Computed values

r2SCAN predicts that Ca4FeNi2C5 (C2/m) has an E_above_hull of 24 meV per atom, an E_coh per atom of 5.25 eV per atom and a ρ of 3.43 g/cm^3.
r2SCAN gives K2TmYO4 (P2/m) (remark: 4f levels left out) an E_above_hull of 2 meV per atom and a ρ of 5.30 g/cm^3.
r2SCAN+rVV10 gives Zr2TeSe3 (Cc) an E_above_hull of 17 meV per atom, an E_coh per atom of 5.19 eV per atom, a ρ of 5.40 g/cm^3 and an energy of formation including the spin-orbit interaction of -1.423 eV per atom.
r2SCAN predicts that Li2DyNpO6 (R-3) (remark: 4f levels left out) has an E_above_hull of 65 meV per atom and a ρ of 6.77 g/cm^3.
r2SCAN predicts that NaIn(TeO3)2 (Pbca) has an E_above_hull of 0.0 meV per atom, an E_coh per atom of 3.96 eV per atom, a ρ of 5.37 g/cm^3 and an energy of formation including the spin-orbit interaction of -1.447 eV per atom.
r2SCAN+rVV10 gives RbLaTiSe4 (P21/m) an E_above_hull of 12 meV per atom, an E_coh per atom of 4.71 eV per atom and a ρ of 4.51 g/cm^3.
r2SCAN+rVV10 gives RhH2F6 (C2/c) an E_above_hull of 51 meV per atom, an E_coh per atom of 3.38 eV per atom and a ρ of 3.62 g/cm^3.
r2SCAN+U predicts that Na2CrSiO4(CO3) (P2_1/m) has an E_above_hull of 78 meV per atom and a ρ of 2.85 g/cm^3.
r2SCAN predicts that Co5RhS8 (F-43m) has an E_above_hull of 57 meV per atom, an E_coh per atom of 4.27 eV per atom and a ρ of 5.14 g/cm^3.
r2SCAN gives Ca3Ti2O7 (Cmcm) an E_above_hull of 20 meV per atom, an E_coh per atom of 6.35 eV per atom and a ρ of 3.82 g/cm^3. In the lab, Ca3Ti2O7 (Cmc21) shows a density of 3.75 g/cm³ (annealed at 1200 C).
r2SCAN gives LiTiCoSi (F-43m) an E_above_hull of 0.0 meV per atom, an E_coh per atom of 4.50 eV per atom and a ρ of 5.08 g/cm^3.
r2SCAN+U predicts that GaVO3 (Pnma) has an E_above_hull of 109 meV per atom and a ρ of 5.63 g/cm^3.
r2SCAN gives Na5CaH7 (Cmcm) an E_above_hull of 31 meV per atom, an E_coh per atom of 2.18 eV per atom and a ρ of 1.52 g/cm^3.
r2SCAN predicts that Na2Pt(SeO3)2 (C2/m) has an E_above_hull of 34 meV per atom, an E_coh per atom of 3.86 eV per atom, a ρ of 4.73 g/cm^3 and an energy of formation including the spin-orbit interaction of -1.139 eV per atom.
r2SCAN predicts that Na4U3MoN8 (R-3m) has an E_above_hull of 69 meV per atom, an E_coh per atom of 5.07 eV per atom, a ρ of 7.50 g/cm^3 and an energy of formation including the spin-orbit interaction of -1.070 eV per atom.
r2SCAN predicts that Cu6NbVSe8 (P-42m) has an E_above_hull of 0.0 meV per atom, an E_coh per atom of 4.01 eV per atom and a ρ of 5.41 g/cm^3.
r2SCAN+rVV10 gives TlMgSbTe3 (P2_1/m) an E_above_hull of 39 meV per atom, an E_coh per atom of 2.88 eV per atom, a ρ of 6.00 g/cm^3 and an energy of formation including the spin-orbit interaction of -0.437 eV per atom.
r2SCAN gives Cs4B9S9 (P-1) an E_above_hull of 0.0 meV per atom, an E_coh per atom of 4.77 eV per atom and a ρ of 2.80 g/cm^3.
r2SCAN+U gives MnPaF6 (R-3) an E_above_hull of 32 meV per atom, a ρ of 4.36 g/cm^3 and an energy of formation including the spin-orbit interaction of -3.670 eV per atom.
r2SCAN gives LaErS3 (Pnma) (remark: 4f levels left out) an E_above_hull of 0.0 meV per atom and a ρ of 5.65 g/cm^3.
r2SCAN+rVV10 gives RbK5O3 (C2/m) an E_above_hull of 91 meV per atom, an E_coh per atom of 2.66 eV per atom and a ρ of 2.36 g/cm^3.
r2SCAN+rVV10 predicts that CsCaCuBr4 (P2_1/m) has an E_above_hull of 37 meV per atom, an E_coh per atom of 3.54 eV per atom and a ρ of 4.28 g/cm^3.
r2SCAN+U predicts that TlNiPuF6 (P-31c) has an E_above_hull of 141 meV per atom and a ρ of 6.14 g/cm^3.
r2SCAN+rVV10 gives TlAlTe2 (I4/mcm) an E_above_hull of 0.0 meV per atom, an E_coh per atom of 3.33 eV per atom, a ρ of 6.52 g/cm^3 and an energy of formation including the spin-orbit interaction of -0.507 eV per atom.
r2SCAN+rVV10 gives C8H16N6O6S2 (P-1) an E_above_hull of 109 meV per atom, an E_coh per atom of 4.47 eV per atom and a ρ of 1.71 g/cm^3.
r2SCAN+rVV10 predicts that HgInAlTe2Se2 (P1) has an E_above_hull of 48 meV per atom, an E_coh per atom of 3.06 eV per atom, a ρ of 5.94 g/cm^3 and an energy of formation including the spin-orbit interaction of -0.550 eV per atom.
r2SCAN predicts that KNaV2O6 (C2/c) has an E_above_hull of 0.0 meV per atom, an E_coh per atom of 5.37 eV per atom and a ρ of 2.91 g/cm^3.
r2SCAN+rVV10 gives TaBr2Cl2 (Immm) an E_above_hull of 0.0 meV per atom, an E_coh per atom of 4.14 eV per atom, a ρ of 5.15 g/cm^3 and an energy of formation including the spin-orbit interaction of -1.346 eV per atom.
r2SCAN gives Ag2InBSe4 (I-4) an E_above_hull of 32 meV per atom, an E_coh per atom of 3.38 eV per atom and a ρ of 5.81 g/cm^3.
r2SCAN+rVV10 gives Hg3Po2Br2 (I2_13) an E_above_hull of 0.0 meV per atom, an E_coh per atom of 1.79 eV per atom, a ρ of 8.67 g/cm^3 and an energy of formation including the spin-orbit interaction of -0.314 eV per atom.
r2SCAN+U gives AgNiIrF6 (P-31c) an E_above_hull of 51 meV per atom, a ρ of 6.15 g/cm^3 and an energy of formation including the spin-orbit interaction of -1.716 eV per atom.
r2SCAN predicts that Sr3CaNp2N6 (C2/m) has an E_above_hull of 7 meV per atom, an E_coh per atom of 5.06 eV per atom, a ρ of 7.25 g/cm^3 and an energy of formation including the spin-orbit interaction of -1.336 eV per atom.